Calculated properties

Compound	Symmetry	Theory	Result
Cu3Au-type TiPt₃	-	WC	unit cell volume (4 atoms) 59.60 Å³
Rh₅Pt	Cmmm	r²SCAN	cell volume 167.7 Å³; number of atoms in the cell 12
Cs3Cl2Br	P-3m1	HSE06	unit cell volume 273.3 Å³; number of formula units Z 1
HfTi₄C₂N₃	Imm2	GFN1-xTB (tight binding)	unit cell volume (Z = 2) 195.0 Å³